rhombohedral AlSbTeZn (space group No. 160); r2SCAN+rVV10 and r2SCAN; elastic constant (C11) 97.4 GPa; elastic constant (C12) 35.0 GPa; elastic constant (C13) 29.1 GPa; elastic constant (C33) 105 GPa; elastic constant (C44) 25.2 GPa; elastic constant (C14) -8.6 GPa
cubic Mg-Co-Ru-Sn compound MgCoRuSn (space group No. 216); DFT-r2SCAN; elastic constant (C11) 217 GPa; elastic constant (C12) 95.5 GPa; elastic constant (C44) 103 GPa
monoclinic Y-Mg-Zn compound YMgZn11 (space group No. 12); DFT-r2SCAN; elastic constant (C44) 77.7 GPa; elastic constant (C55) 65.6 GPa; elastic constant (C66) 62.4 GPa; elastic constant (C15) 0.5 GPa; elastic constant (C25) -4.1 GPa; elastic constant (C35) 0.3 GPa
cubic silver magnesium fluoride Ag3Mg4F12 (space group No. 204); DFT-r2SCAN; elastic constant (C11) 147 GPa; elastic constant (C12) 64.7 GPa; elastic constant (C44) 38.3 GPa
CrFeB (space group Fmmm); DFT-r2SCAN; elastic constant (C44) 152 GPa; elastic constant (C55) 202 GPa; elastic constant (C66) 181 GPa
orthorhombic lanthanum yttrium sulfide LaY3S4 (space group No. 65); DFT-r2SCAN; elastic constant (C44) 25.9 GPa; elastic constant (C55) 99.7 GPa; elastic constant (C66) 22.9 GPa
monoclinic KVO2(SO4)·3H2O (space group No. 4); DFT-r2SCAN; elastic constant (C44) 14.1 GPa; elastic constant (C55) 19.2 GPa; elastic constant (C66) 19.3 GPa; elastic constant (C15) -3.3 GPa; elastic constant (C25) -2.6 GPa; elastic constant (C35) 3.4 GPa
orthorhombic Zr-V-Mn compound ZrVMn (space group No. 74); DFT-r2SCAN; elastic constant (C11) 224 GPa; elastic constant (C12) 46.5 GPa; elastic constant (C13) 45.2 GPa; elastic constant (C22) 207 GPa; elastic constant (C23) 79.0 GPa; elastic constant (C33) 169 GPa
monoclinic C9H9N5O3 (space group No. 9); r2SCAN+rVV10; elastic constant (C11) 21.1 GPa; elastic constant (C12) 17.4 GPa; elastic constant (C13) 10.2 GPa; elastic constant (C22) 28.7 GPa; elastic constant (C23) 15.4 GPa; elastic constant (C33) 31.5 GPa
monoclinic Ge2STe3Y6 (space group No. 12); r2SCAN+rVV10; elastic constant (C11) 163 GPa; elastic constant (C12) 23.4 GPa; elastic constant (C13) 29.6 GPa; elastic constant (C22) 131 GPa; elastic constant (C23) 61.1 GPa; elastic constant (C33) 123 GPa
monoclinic C2H6NiO6 (space group No. 14); r2SCAN+U+rVV10; elastic constant (C44) 20.8 GPa; elastic constant (C55) 16.5 GPa; elastic constant (C66) 21.3 GPa; elastic constant (C15) -8.0 GPa; elastic constant (C25) -2.6 GPa; elastic constant (C35) -0.2 GPa
orthorhombic Ca-Pt-In compound Ca6Pt2In (space group No. 71); DFT-r2SCAN; elastic constant (C11) 61.3 GPa; elastic constant (C12) 26.8 GPa; elastic constant (C13) 24.0 GPa; elastic constant (C22) 57.1 GPa; elastic constant (C23) 25.6 GPa; elastic constant (C33) 71.3 GPa
triclinic O7S2Sr (space group No. 2); DFT-r2SCAN; elastic constant (C11) 32.7 GPa; elastic constant (C12) 18.1 GPa; elastic constant (C13) 20.3 GPa; elastic constant (C22) 23.6 GPa; elastic constant (C23) 20.0 GPa; elastic constant (C33) 30.5 GPa
orthorhombic scandium gallium oxide Sc3GaO6 (space group No. 36); DFT-r2SCAN; elastic constant (C44) 64.6 GPa; elastic constant (C55) 62.4 GPa; elastic constant (C66) 32.5 GPa
trigonal nickel gold gallium oxide NiAu2GaO4 (space group No. 164); r2SCAN+U; elastic constant (C11) 232 GPa; elastic constant (C12) 118 GPa; elastic constant (C13) 114 GPa; elastic constant (C33) 503 GPa; elastic constant (C44) 33.7 GPa; elastic constant (C14) -1.5 GPa
orthorhombic strontium iridium silicide SrIr3Si2 (space group No. 74); DFT-r2SCAN; elastic constant (C11) 343 GPa; elastic constant (C12) 124 GPa; elastic constant (C13) 137 GPa; elastic constant (C22) 318 GPa; elastic constant (C23) 93.5 GPa; elastic constant (C33) 311 GPa